Task: estimate the r²SCAN+rVV10 result for HgC10N2H8Br2 (#65).
Answer: calculated least direct gap with spin-orbit coupling 2.18 eV

Q: What does r²SCAN+rVV10 give for CdHg3S4 (#31)?
A: The calculated least direct gap with spin-orbit coupling is 0.23 eV.

Task: estimate the r2SCAN meta-GGA result for TlSi3BO8 (#2).
Answer: calculated least direct gap with spin-orbit coupling 4.62 eV

Q: What does r2SCAN meta-GGA give for CaAsO2I (P21/m)?
A: The calculated least direct gap with spin-orbit coupling is 3.54 eV.